Computed values

Crystal  Space group  Functional  Result
C₁₂H₁₄Cl₄N₂O₂U  P-1  r2SCAN+rVV10  energy spacing of the two uppermost valence bands 0.17 eV
Zr4GeC2Sb  P-6m2  DFT-r2SCAN  unscreened plasma frequency 4.53 eV; square root of the mean-square Fermi velocity 5.31 ×10⁵ m/s; product of electrical resistivity ρ and carrier mean free path λ 13.3 ×10⁻¹⁶ Ω m²; plasma frequency along the direction where it is lowest 2.95 eV; maximum Drude plasma frequency 5.14 eV; figure of merit ρλ along the optimal transport axis 10.5 ×10⁻¹⁶ Ω m²
Sc₂NiAg intermetallic  Fm-3m  DFT-r2SCAN  absorptive part of the interband relative permittivity at 3 eV 8.3; absorptive part of the interband relative permittivity at 5 eV 7.2
MnCo₂In₃ intermetallic  Cmmm  DFT-PBEsol  lowest q = 0 optical phonon frequency ν_opt (minus sign if imaginary) 71.43 1/cm